DFT results

| Crystal | Symmetry | Case | experiment | Method | Result |
|---|---|---|---|---|---|
| Co₄WTi₅ | #123 | - | - | EAM (force field) | lowest optical phonon at the zone centre (negative if imaginary) 67.88 cm⁻¹ |
| ScMgZr6 | Amm2 | - | - | DFT-r2SCAN | states at the Fermi level 0.91 per eV per atom |
| rhombohedral WS₂ | - | Nb-for-W substitution, in the growth that favours it most | - | r²SCAN+rVV10 with HSE06 band edges | formation energy with Fermi level in mid gap -0.59 eV |
| Bi₂RhLa₆ | #189 | - | - | r²SCAN+rVV10 | elastic constant (C11) 78.5 GPa; elastic constant (C12) 36.4 GPa; elastic constant (C13) 31.2 GPa; elastic constant (C33) 71.0 GPa; elastic constant (C44) 22.6 GPa |
| MoO2 | Fm-3m | at 600 K | - | r²SCAN+U | frequency below which heat is carried (50%) 145 cm-1; frequency below which heat is carried (90%) 474 cm-1 |
| PbPt₂Yb₂ | #127 | - | - | DFT-r2SCAN | field gradient Vzz (Pb) 10.1 ×10²¹ V/m²; field gradient's asymmetry (Pb) 0.00 |
| Pt₂Co | #62 | - | - | DFT-r2SCAN | magnetisation 0.78 T |
| cubic RbBH4 | F-43m | - | RbBH4 (Fm-3m): bulk modulus 14.5 GPa | PET-MAD, Reuss's bound at 300 K, on a structure that the potential relaxed and DFT didn't | bulk modulus 9 GPa |
| 3R-CuYO₂ | - | In-for-Cu substitution, 1 in 13 | - | r²SCAN+rVV10 | substitution energy 0.44 eV |
| TiHfO₄ | #2 | - | - | DFT-r2SCAN | highest polar longitudinal frequency 831 cm-1 |
| Pu₂CuTlSe₄ | #63 | - | - | r²SCAN+rVV10 | volume 26.5 Å³ per atom |
| CuTb₂Ge₄O₁₂ | #2 | at 300 K | - | DFT-r2SCAN | lattice thermal conductivity within one 100 nm grain (a) 2.8 W/(m K); lattice thermal conductivity within one 100 nm grain (b) 2.9 W/(m K); lattice thermal conductivity within one 100 nm grain (c) 2.8 W/(m K) |
| MgB₂C₂ | #60 | (100) slab | - | RPBE | adsorption energy of C by RPBE 3.69 eV |
| SrRhGa | Pnma | - | - | DFT-r2SCAN | resistivity times mean free path along worst axis 49.4 ×10⁻¹⁶ Ω m² |
| CdSb₂ | #98 | at 600 K | - | r²SCAN+rVV10 | frequency below which heat is carried (50%) 24 cm-1; frequency below which heat is carried (90%) 68 cm-1 |
| Ti5As2 | Cmmm | - | - | r²SCAN+rVV10 | net magnetic moment 0.00 μB per atom |